Simulation summary

Cu4SnGeS6 (Cm)
functional: r2SCAN meta-GGA
cell volume: 459.1 Å³
number of formula units Z: 2
volume per atom: 19.13 Å³

BaCu2V2O8 (I-42d)
functional: r2SCAN+U
unit-cell volume: 1334 Å³
number of formula units Z: 8

TiTa3Si2 (Fmm2)
functional: r2SCAN meta-GGA
unit cell volume (Z = 4): 380.6 Å³
volume per atom: 15.86 Å³

Zn2SnO4 (No. 55)
functional: DFT (PBE)
conventional cell volume (Z = 2): 168.5 Å³

YPt3B (No. 99)
functional: BEEF-vdW
unit-cell volume (5 atoms): 81.36 Å³
volume per atom: 16.27 Å³

AuGa2 (No. 64)
functional: DFT (PBEsol)
volume of the unit cell (24 atoms): 445.4 Å³

MgCd6Se5Te2 (No. 160)
functional: r2SCAN meta-GGA
volume of the unit cell (hexagonal axes, 42 atoms): 1275 Å³
volume per atom: 30.35 Å³

AgAl (No. 6)
functional: r2SCAN+SOC
cell volume (Z = 4): 131.2 Å³
volume per atom: 16.40 Å³

MoNi2Cu (No. 123)
functional: SevenNet-0 (machine-learned potential)
remark: doubtful: it relaxed to a cell whose proportions differ from the given one's by over 8%
cell volume V (4 atoms): 49.38 Å³
volume per atom: 12.35 Å³

β-KrF2
functional: r2SCAN+rVV10
volume of the conventional unit cell (6 atoms): 115.1 Å³
volume per atom: 19.18 Å³

Nd6IrO12 (No. 148)
functional: r2SCAN meta-GGA
cell volume (hexagonal axes, Z = 3): 866.4 Å³

1T-HfS2
functional: r2SCAN+D4
unit cell volume (3 atoms): 68.34 Å³

HfCo2P2 (Pnma)
functional: r2SCAN meta-GGA
unit cell volume: 253.8 Å³
number of atoms in the cell: 20

Pt2Ge2TeS (No. 4)
functional: r2SCAN meta-GGA
conventional cell volume (12 atoms): 229.1 Å³
volume per atom: 19.09 Å³

IrAl2 (No. 225)
functional: HSE06 hybrid DFT
unit cell volume (Z = 4): 200.2 Å³

NaLaAuP (No. 216)
functional: WC
volume of the unit cell: 359.3 Å³
number of formula units Z: 4
volume per atom: 22.45 Å³

CeTe3 (No. 63)
functional: RPBE
remark: it relaxed far from the starting structure
unit cell volume: 607.5 Å³
number of formula units Z: 4

Cr6O (P-31m)
functional: PET-MAD-S 1.6 (machine-learned potential)
unit cell volume (7 atoms): 75.82 Å³

RaPb2F6 (No. 139)
functional: HSE06 hybrid DFT
conventional cell volume (Z = 2): 340.4 Å³

Nd4N2Se3 (C2/c)
functional: r2SCAN meta-GGA
volume of the unit cell: 869.4 Å³
number of formula units Z: 4

HfNi2Si2 (No. 69)
functional: DFT-LDA
unit cell volume: 258.1 Å³
number of formula units Z: 4

InAlO3 (No. 194)
functional: r2SCAN+rVV10
unit-cell volume (Z = 2): 108.0 Å³

α-AlH3
functional: DFT (PBE)
conventional cell volume (hexagonal axes, 24 atoms): 207.2 Å³
volume per atom: 8.633 Å³

Ag2BeGeSe4 (No. 82)
functional: r2SCAN meta-GGA
unit cell volume: 368.3 Å³
number of formula units Z: 2

La2IrSn (No. 139)
functional: r2SCAN+rVV10
conventional cell volume: 208.2 Å³
number of atoms in the cell: 8

KRh2P2 (No. 139)
functional: r2SCAN meta-GGA
conventional cell volume (Z = 2): 200.0 Å³

Ca2HfBiO6 (No. 146)
functional: DFT (PBEsol)
unit cell volume (hexagonal axes): 415.2 Å³
number of atoms in the cell: 30

LaYC4 (No. 129)
functional: DFT (PBEsol)
volume of the conventional unit cell (Z = 2): 180.6 Å³

SrSnZnSb2 (Cmc21)
functional: DFT-LDA
unit-cell volume (20 atoms): 551.8 Å³

Y6As2Sb3Bi (No. 12)
functional: DFT (PBEsol)
cell volume: 653.3 Å³
number of atoms in the cell: 24

Hf2NbC3 (No. 164)
functional: DFT (PBE)
unit cell volume (Z = 1): 72.75 Å³

EuZrO2Cl2 (P4mm)
functional: MACE-MPA-0 (machine-learned potential)
volume of the conventional unit cell (Z = 1): 108.3 Å³